According to rVV10, LiSbS$_{2}$ (#62) has a VRH shear modulus G of 14.47 GPa, a polycrystalline Young's modulus (Hill) of 37.98 GPa, a Voigt-Reuss-Hill Poisson ratio ν$_{VRH}$ of 0.312, a longitudinal acoustic velocity (polycrystalline average) of 3.885 km s⁻¹ and a polycrystalline transverse sound velocity of 2.030 km s⁻¹.
At the MACE-MPA-0 (machine-learned potential) level, TaAu$_{6}$Sb (#123) (in the TaPd$_{6}$Sb lattice) shows a VRH shear modulus G of 34.82 GPa, a polycrystalline Young's modulus (Hill) of 100.5 GPa, an elastic tensor component C$_{11}$ of 323.9 GPa, an elastic tensor component C$_{12}$ of 285.0 GPa, an elastic tensor component C$_{13}$ of 274.5 GPa and an elastic tensor component C$_{33}$ of 305.1 GPa.
At the DFT-PBEsol level, Ti2W2CN3 (Pmm2) shows a VRH shear modulus G of 197.1 GPa, a polycrystalline Young's modulus (Hill) of 492.1 GPa, a Voigt-Reuss-Hill Poisson ratio ν$_{VRH}$ of 0.248, a longitudinal acoustic velocity (polycrystalline average) of 7.389 km s⁻¹, a polycrystalline transverse sound velocity of 4.275 km s⁻¹ and a Debye temperature from elastic constants of 656.7 K.
According to MACE-MPA-0 (machine-learned potential), AlScIn$_{2}$N$_{4}$ (#65) has a VRH shear modulus G of 106.4 GPa, a polycrystalline Young's modulus (Hill) of 269.0 GPa, a Voigt-Reuss-Hill Poisson ratio ν$_{VRH}$ of 0.264, a longitudinal acoustic velocity (polycrystalline average) of 7.175 km s⁻¹, a polycrystalline transverse sound velocity of 4.064 km s⁻¹ and a Debye temperature from elastic constants of 595.7 K.